Simulation summary

At the DFT-r2SCAN level, C1 Si1 V2 (No. 194) shows an average formation energy E_f for a vacancy set of 1.84 eV.
According to DFT-r2SCAN, ThNiGe (P4/nmm) has an average formation energy E_f for a vacancy set of 1.50 eV.
According to DFT-r2SCAN, RuIr2 (P-3m1) has an average formation energy E_f for a vacancy set of 2.23 eV.
At the DFT-r2SCAN level, Fe1 Si1 Tc2 (No. 31) shows an average formation energy E_f for a vacancy set of 1.59 eV.